[r2SCAN+rVV10 with HSE06 band edges] magnesium mercury zinc selenide MgHgZn2Se4 (space group I-42m), Li substitutional on Zn (LiZn), under the most favorable growth conditions for the defect (remark: further charges may be stable): ΔHf (EF = E_VBM + Eg/2) = 0.18 eV
[DFT (r2SCAN)] SrRuGa intermetallic, (101)-cut slab, ≈8-Å-thick layer, indices in the ordered crystal's lattice basis: electron work function = 3.68 eV
[DFT (r2SCAN)] CaYS2 (space group R-3m): ωp (E ∥ a) = 5.0 eV, c-axis plasma frequency = 3.9 eV
[DFT (r2SCAN)] Ca6HfO8 (space group Fm-3m), at 600 K: phonon frequency at which cumulative κ_lat reaches 50% of the total = 70 1/cm, phonon frequency at which cumulative κ_lat reaches 90% of the total = 217 1/cm
[DFT (r2SCAN)] TmIr2 intermetallic (space group Fd-3m): optical dielectric constant (real part, 633 nm) = -3.9, imaginary part of the dielectric function at 633 nm = 40
[DFT (r2SCAN)] Mg3ZnGe8 (space group R-3m): volume per atom = 20.5 Å^3/atom
[hybrid DFT (HSE06)] Rb6AsBi (space group P-6m2): volumetric mass density = 3.446 g/cc, average nearest-neighbor distance = 3.618 Å, a-axis lattice constant = 6.310 Å, c = 11.13 Å, mean Rb–neighbor distance (3 nearest neighbors) = 3.773 Å
[r2SCAN+rVV10] BaTeO2(SO4) (space group P21/c): magnetic moment per atom = 0.00 μ_B/atom
[DFT (r2SCAN)] yttrium iron gallium carbide Y2Fe2Ga2C (space group C2/m): zz component of the Y electric-field-gradient tensor in its principal axis system = -3.18 ×10²¹ V/m², electric field gradient asymmetry η at the yttrium nucleus = 0.82, zz component of the Fe electric-field-gradient tensor in its principal axis system = -4.73 ×10²¹ V/m², electric field gradient asymmetry η at the iron nucleus = 0.21, zz component of the Ga electric-field-gradient tensor in its principal axis system = -3.74 ×10²¹ V/m², electric field gradient asymmetry η at the gallium nucleus = 0.15
[DFT (r2SCAN)] Ag12CuIn3 intermetallic (space group P4/mmm), -2.4% uniaxial strain parallel to [110] (remark: doubtful): energy difference ΔE with respect to the unstrained lattice = 3.835 meV atom⁻¹
[DFT (r2SCAN)] YAu6Sn intermetallic (space group C2/m): plasma energy = 4.20 eV, RMS Fermi velocity = 7.41 ×10⁵ m/s, figure of merit ρ0λ = 22.0 ×10⁻¹⁶ Ω m², ωp,min = 3.69 eV, plasma frequency along the direction where it is highest = 4.44 eV, ρ0λ along the best axis = 19.8 ×10⁻¹⁶ Ω m²
[DFT (r2SCAN)] double perovskite OsLa2LiO6 (remark: without LO-TO splitting): highest optical phonon frequency at Γ = 709 1/cm
[DFT (PBEsol)] cesium lead bromide (CsPbBr3) (space group I4/mcm), (110)-plane biaxial strain: -0.8%: energy difference ΔE with respect to the unstrained lattice = 0.806 meV atom⁻¹, mean in-plane normal stress in the tension-positive convention = -0.418 GPa
[DFT (r2SCAN)] Co5CuGa4 intermetallic (space group P4/mmm) (remark: metallic, and in good metals electrons carry most of the heat): B/G = 2.19, compressional wave velocity = 5.57 km s⁻¹, shear wave velocity = 2.97 km s⁻¹, Debye-averaged speed of sound = 3.31 km s⁻¹, Debye characteristic temperature = 434 K, amorphous limit of the lattice thermal conductivity = 1.2 W/(m·K)
[r2SCAN + SOC] strontium osmium chloride SrOsCl6 (space group R-3m) (remark: may be wrong, to judge by measurements): magnetic anisotropy constant K = -60.8 MJ/m³, E_MCA = -74 meV per magnetic atom
[RPBE] yttrium iridium boride YIr3B2 (space group P6/mmm), (11-21) slab, slab: large: adsorption energy of atomic carbon at the GGA-RPBE level = 1.76 eV, adsorption energy of atomic oxygen at the GGA-RPBE level = -1.09 eV, difference in energy of adsorption (C minus O) at the GGA-RPBE level = 2.852 eV